rhombohedral YTl2CsI6 (R3) by r2SCAN+rVV10 → electric field gradient Vzz at Cs 3.54 ×10²¹ V/m², asymmetry parameter of the electric field gradient at Cs 0.00, magnitude of the Cs quadrupole coupling constant 0.293 MHz, highest pure quadrupole resonance frequency of cesium 0.063 MHz, electric field gradient Vzz at Y -0.83 ×10²¹ V/m², asymmetry parameter of the electric field gradient at Y 0.00
triclinic C26H24CoF2N8O10 (P-1) by r2SCAN+rVV10 → electric field gradient Vzz at Co 11.1 ×10²¹ V/m², asymmetry parameter of the electric field gradient at Co 0.33, magnitude of the Co quadrupole coupling constant 113 MHz, highest pure quadrupole resonance frequency of cobalt 23.9 MHz, electric field gradient Vzz at F 28.7 ×10²¹ V/m², asymmetry parameter of the electric field gradient at F 0.07
cubic Ni20Mg3P6 (Fm-3m) by r²SCAN → electric field gradient Vzz at P 1.42 ×10²¹ V/m², asymmetry parameter of the electric field gradient at P 0.00
C13H19NO3 (P-1) by r2SCAN+rVV10 → electric field gradient Vzz at N -7.50 ×10²¹ V/m², asymmetry parameter of the electric field gradient at N 0.17, magnitude of the N quadrupole coupling constant 3.71 MHz, highest pure quadrupole resonance frequency of nitrogen 2.94 MHz
rhombohedral Y8SiBi3Te4 (R-3m) by r2SCAN+rVV10 → electric field gradient Vzz at Si 0.34 ×10²¹ V/m², asymmetry parameter of the electric field gradient at Si 0.00, electric field gradient Vzz at Bi 3.69 ×10²¹ V/m², asymmetry parameter of the electric field gradient at Bi 0.17, magnitude of the Bi quadrupole coupling constant 37.6 MHz, highest pure quadrupole resonance frequency of bismuth 6.26 MHz
MgTi2O5 (Cmc21) by r²SCAN → electric field gradient Vzz at Mg -1.63 ×10²¹ V/m², asymmetry parameter of the electric field gradient at Mg 0.97, magnitude of the Mg quadrupole coupling constant 7.82 MHz, highest pure quadrupole resonance frequency of magnesium 2.08 MHz
MnCu8 (I4/mmm) by r²SCAN → electric field gradient Vzz at Mn -0.69 ×10²¹ V/m², asymmetry parameter of the electric field gradient at Mn 0.00, magnitude of the Mn quadrupole coupling constant 5.53 MHz, highest pure quadrupole resonance frequency of manganese 1.66 MHz
LaZn3Ga4 (P4/mmm) by r²SCAN → electric field gradient Vzz at La 4.92 ×10²¹ V/m², asymmetry parameter of the electric field gradient at La 0.00, magnitude of the La quadrupole coupling constant 24.5 MHz, highest pure quadrupole resonance frequency of lanthanum 5.26 MHz, electric field gradient Vzz at Ga -4.75 ×10²¹ V/m², asymmetry parameter of the electric field gradient at Ga 0.00
cubic ZnCo4Hf (F-43m) by r²SCAN → electric field gradient Vzz at Hf 0.00 ×10²¹ V/m², electric field gradient Vzz at Co -4.06 ×10²¹ V/m², asymmetry parameter of the electric field gradient at Co 0.00, magnitude of the Co quadrupole coupling constant 41.2 MHz, highest pure quadrupole resonance frequency of cobalt 8.83 MHz, electric field gradient Vzz at Zn 0.00 ×10²¹ V/m²
La2FeCo3 (Cm) by r²SCAN → electric field gradient Vzz at Fe -4.15 ×10²¹ V/m², asymmetry parameter of the electric field gradient at Fe 0.05
monoclinic SnNpK2S4 (P2/m) by r2SCAN+rVV10 → electric field gradient Vzz at Sn 1.50 ×10²¹ V/m², asymmetry parameter of the electric field gradient at Sn 0.31
Ni5Rh2Pd2 (P-1) by r²SCAN → electric field gradient Vzz at Rh 0.55 ×10²¹ V/m², asymmetry parameter of the electric field gradient at Rh 0.76, electric field gradient Vzz at Pd 0.68 ×10²¹ V/m², asymmetry parameter of the electric field gradient at Pd 0.37, magnitude of the Pd quadrupole coupling constant 10.9 MHz, highest pure quadrupole resonance frequency of palladium 3.18 MHz
orthorhombic AlGaCuV (Pmmm) by r²SCAN → electric field gradient Vzz at V 1.39 ×10²¹ V/m², asymmetry parameter of the electric field gradient at V 0.57, magnitude of the V quadrupole coupling constant 1.75 MHz, highest pure quadrupole resonance frequency of vanadium 0.362 MHz, electric field gradient Vzz at Cu 4.42 ×10²¹ V/m², asymmetry parameter of the electric field gradient at Cu 0.23
cubic Rh2Mo3N (P4_132) by r²SCAN → electric field gradient Vzz at Mo 3.80 ×10²¹ V/m², asymmetry parameter of the electric field gradient at Mo 0.86, magnitude of the Mo quadrupole coupling constant 2.02 MHz, highest pure quadrupole resonance frequency of molybdenum 0.547 MHz, electric field gradient Vzz at Rh 0.46 ×10²¹ V/m², asymmetry parameter of the electric field gradient at Rh 0.00
orthorhombic MgSrGe3 (Cmcm) by r²SCAN → electric field gradient Vzz at Sr -3.34 ×10²¹ V/m², asymmetry parameter of the electric field gradient at Sr 0.06, magnitude of the Sr quadrupole coupling constant 24.7 MHz, highest pure quadrupole resonance frequency of strontium 4.11 MHz, electric field gradient Vzz at Mg -0.51 ×10²¹ V/m², asymmetry parameter of the electric field gradient at Mg 0.86
orthorhombic BiLaF6 (Amm2) by r²SCAN → electric field gradient Vzz at La 9.71 ×10²¹ V/m², asymmetry parameter of the electric field gradient at La 0.47, magnitude of the La quadrupole coupling constant 48.4 MHz, highest pure quadrupole resonance frequency of lanthanum 10.1 MHz, electric field gradient Vzz at Bi -8.14 ×10²¹ V/m², asymmetry parameter of the electric field gradient at Bi 0.34